Computed values

ScTi9N9 [P-1] was studied in hybrid DFT (HSE06), where its calculated band gap equals 0.00 eV.
Within r2SCAN+rVV10, Hf2NiC [Cmcm] (remark: doubtful: it includes the strain energy of another functional's geometry) is found to have a formation energy of -0.79 eV/atom.